Q: What does DFT-r2SCAN give for AuLaOS (Cmme)?
A: The heat capacity at constant volume (50 K) is 32.0 J/(mol K), the heat capacity at constant volume (100 K) is 56.8 J/(mol K), the heat capacity at constant volume (200 K) is 81.2 J/(mol K), the heat capacity at constant volume (298 K) is 90.0 J/(mol K), the heat capacity at constant volume (600 K) is 97.2 J/(mol K) and the heat capacity at constant volume (1000 K) is 98.8 J/(mol K).

Task: estimate the r²SCAN+rVV10 result for ZnCdTe2 (P-4m2).
Answer: heat capacity at constant volume (50 K) 47.6 J/(mol K), heat capacity at constant volume (100 K) 78.0 J/(mol K), heat capacity at constant volume (200 K) 93.2 J/(mol K), heat capacity at constant volume (298 K) 96.8 J/(mol K), heat capacity at constant volume (600 K) 99.2 J/(mol K) and heat capacity at constant volume (1000 K) 99.6 J/(mol K)